Simulation summary

* intermetallic Y₃Mg₃Ag₂Al [P6̄2m]: DFT (r2SCAN) mean Bader charge (Y) 1.54 e, mean Bader charge (Mg) 1.26 e, mean Bader charge (Ag) -2.60 e, mean Bader charge (Al) -3.21 e
* lead aluminum oxide (PbAl₂O₄) [Ama2]: DFT (r2SCAN) mean Bader charge (Pb) 1.41 e, mean Bader charge (Al) 2.56 e, mean Bader charge (O) -1.63 e
* La4PdSe3 [P2/c]: r2SCAN+rVV10 mean Bader charge (La) 1.55 e, mean Bader charge (Pd) -1.76 e, mean Bader charge (Se) -1.48 e
* barium indium chloride (BaInCl₃) [P2₁/m]: r2SCAN+rVV10 mean Bader charge (Ba) 1.60 e, mean Bader charge (In) 0.78 e, mean Bader charge (Cl) -0.79 e
* YFe2Co2B [Cmm2]: DFT (r2SCAN) mean Bader charge (Y) 1.66 e, mean Bader charge (Fe) -0.12 e, mean Bader charge (Co) -0.35 e, mean Bader charge (B) -0.72 e
* potassium mercury sulfide (K₂HgS₂) [Pbcm]: r2SCAN+rVV10 mean Bader charge (K) 0.81 e, mean Bader charge (Hg) 0.39 e, mean Bader charge (S) -1.01 e
* intermetallic TaFe₅ [Cmmm]: DFT (r2SCAN) mean Bader charge (Ta) 0.85 e, mean Bader charge (Fe) -0.17 e
* LaTlSiSe₄ [P2₁]: r2SCAN+rVV10 mean Bader charge (Tl) 0.64 e, mean Bader charge (La) 1.87 e, mean Bader charge (Si) 2.23 e, mean Bader charge (Se) -1.19 e
* V5CrFe2 [I4/mmm]: DFT (r2SCAN) mean Bader charge (V) 0.45 e, mean Bader charge (Cr) -0.49 e, mean Bader charge (Fe) -0.88 e
* sylvanite AuAgTe₄: r2SCAN+rVV10 mean Bader charge (Ag) 0.13 e, mean Bader charge (Au) -0.26 e, mean Bader charge (Te) 0.03 e
* zirconium cobalt antimonide (Zr₆CoSb₂) [P6̄2m]: DFT (r2SCAN) mean Bader charge (Zr) 0.98 e, mean Bader charge (Co) -2.23 e, mean Bader charge (Sb) -1.84 e
* silver tin fluoride (Ag₃SnF₇) [Cm]: DFT (r2SCAN) mean Bader charge (Ag) 0.80 e, mean Bader charge (Sn) 2.82 e, mean Bader charge (F) -0.75 e
* PuNi3-type Ir₃Y: DFT (r2SCAN) mean Bader charge (Y) 1.80 e, mean Bader charge (Ir) -0.60 e
* lanthanum aluminum germanide (La₂AlGe₃) [Imm2]: DFT (r2SCAN) mean Bader charge (La) 1.42 e, mean Bader charge (Al) 0.89 e, mean Bader charge (Ge) -1.24 e
* praseodymium platinum oxide (Pr₂PtO₄) [Cmce]: DFT (r2SCAN) mean Bader charge (Pr) 2.18 e, mean Bader charge (Pt) 0.72 e, mean Bader charge (O) -1.27 e
* intermetallic PdPtCuAl [Pmmm]: DFT (r2SCAN) mean Bader charge (Pd) -0.77 e, mean Bader charge (Pt) -1.44 e, mean Bader charge (Cu) 0.20 e, mean Bader charge (Al) 2.01 e
* cesium sodium tungsten oxide (Cs₃NaW₂O₈) [P3̄m1]: DFT (r2SCAN) mean Bader charge (Cs) 0.88 e, mean Bader charge (Na) 0.91 e, mean Bader charge (W) 2.86 e, mean Bader charge (O) -1.16 e
* intermetallic Hf₃Ru₂Ag [P4/mmm]: DFT (r2SCAN) mean Bader charge (Hf) 1.52 e, mean Bader charge (Ru) -1.69 e, mean Bader charge (Ag) -1.17 e
* intermetallic Sc₃PdPtIn₃ [P6̄]: DFT (r2SCAN) mean Bader charge (Sc) 1.57 e, mean Bader charge (Pd) -1.45 e, mean Bader charge (Pt) -1.89 e, mean Bader charge (In) -0.46 e
* intermetallic ScMgHfFe [P4mm]: DFT (r2SCAN) mean Bader charge (Sc) 1.24 e, mean Bader charge (Mg) 0.73 e, mean Bader charge (Hf) 0.16 e, mean Bader charge (Fe) -2.13 e
* Ge2VSe4 [R-3m]: r2SCAN+rVV10 mean Bader charge (Ge) 0.74 e, mean Bader charge (V) 1.37 e, mean Bader charge (Se) -0.71 e
* potassium bismuth vanadium chloride (KBiVCl₆) [P3̄1c]: r2SCAN+U+rVV10 mean Bader charge (K) 0.87 e, mean Bader charge (Bi) 1.77 e, mean Bader charge (V) 1.45 e, mean Bader charge (Cl) -0.68 e
* manganese titanium sulfide (MnTi₅S₁₀) [P3̄m1]: r2SCAN+rVV10 mean Bader charge (Mn) 1.16 e, mean Bader charge (Ti) 1.80 e, mean Bader charge (S) -1.02 e
* Ir₃Te₂Se₆ [R3̄]: DFT (r2SCAN) mean Bader charge (Ir) 0.00 e, mean Bader charge (Te) 0.36 e, mean Bader charge (Se) -0.12 e